Simulation summary

Calculations on Br$_6$Cu$_2$Pd (P-3, #147) with DFT-r2SCAN yield a volume of the unit cell of 244.4 Å³, a number of formula units Z of 1 and a volume per atom of 27.16 Å³.
Calculations on FeNbO$_4$ (P-42$_1$m, #113) with r2SCANh yield a volume of the unit cell (12 atoms) of 132.0 Å³.
With DFT-r2SCAN, we obtain for Ba$_3$HTl (Pm-3m, #221) a volume of the unit cell (5 atoms) of 177.0 Å³.
With DFT-r2SCAN, we obtain for Ca$_2$In (Pnma, #62) a volume of the unit cell of 385.2 Å³ and a number of formula units Z of 4.
Calculations on Ti2Mo (I4/mmm) with DFT-r2SCAN yield a volume of the unit cell of 98.64 Å³ and a number of formula units Z of 2.
With rev-vdW-DF2, we obtain for CdO$_4$Sn$_3$ (P4mm, #99) a volume of the unit cell (Z = 1) of 144.3 Å³ and a volume per atom of 18.04 Å³.
Calculations on K$_2$PSbZn$_2$ (Pmm2, #25) with DFT-r2SCAN yield a volume of the unit cell (6 atoms) of 167.1 Å³.
With r2SCAN+rVV10, we obtain for Lu$_5$Ni$_2$Sb (I4/mcm, #140) a volume of the unit cell (32 atoms) of 704.6 Å³ and a volume per atom of 22.02 Å³.
Calculations on BeF$_3$K (P2$_1$2$_1$2$_1$, #19) with DFT-r2SCAN yield a volume of the unit cell (20 atoms) of 290.4 Å³.
With PET-OMAD-S (machine-learned potential), we obtain for KRbTeSe (P3m1) a volume of the unit cell of 155.7 Å³, a number of formula units Z of 1 and a volume per atom of 38.93 Å³.
With DFT-PBEsol, we obtain for BiCa$_2$InS$_5$ (Cmc2$_1$, #36) a volume of the unit cell (36 atoms) of 816.8 Å³ and a volume per atom of 22.69 Å³.
Calculations on Ag$_2$CuO$_4$Ru (P2/m, #10) with DFT-r2SCAN yield a volume of the unit cell of 100.9 Å³ and a number of formula units Z of 1.
With DFT (LDA), we obtain for NZr (P6$_3$/mmc, #194) a volume of the unit cell of 48.34 Å³ and a number of atoms in the cell of 4.
With DFT-r2SCAN, we obtain for AuGaZr (P6$_3$mc, #186) a volume of the unit cell (6 atoms) of 111.5 Å³.
With DFT-r2SCAN, we obtain for CaCu$_2$S$_4$Si (I-42m, #121) a volume of the unit cell of 313.3 Å³ and a number of atoms in the cell of 16.
With vdW-DF-cx, we obtain for β-SeSn (Cmcm, #63) a volume of the unit cell (Z = 4) of 206.8 Å³.
Calculations on Nb$_2$Pd (Fmmm, #69) with HSE12s yield a volume of the unit cell of 198.8 Å³, a number of atoms in the cell of 12 and a volume per atom of 16.57 Å³.
Calculations on AlNiRuTi (P4mm, #99) with DFT-PBE yield a volume of the unit cell of 54.28 Å³ and a number of formula units Z of 1.
With PET-OMat-S (machine-learned potential), we obtain for ClF$_3$V (Pm-3m, #221) a volume of the unit cell of 67.13 Å³, a number of formula units Z of 1 and a volume per atom of 13.43 Å³.
Calculations on In$_2$PdPt (Fm-3m, #225) with DFT-r2SCAN yield a volume of the unit cell (16 atoms) of 280.8 Å³.
Calculations on LuN (Fm-3m) with DFT-PBE yield a volume of the unit cell (Z = 4) of 107.3 Å³.
Calculations on Na4MnCl6F (I-4m2) with r2SCAN+U+rVV10 yield a volume of the unit cell (Z = 2) of 582.5 Å³.
With PET-OMAD-S (machine-learned potential), we obtain for Ag$_2$InO$_5$Sb (P4mm, #99) a volume of the unit cell (9 atoms) of 130.3 Å³.
With DFT-r2SCAN, we obtain for La$_2$NTe (P4/nmm, #129) a volume of the unit cell of 213.5 Å³ and a number of atoms in the cell of 8.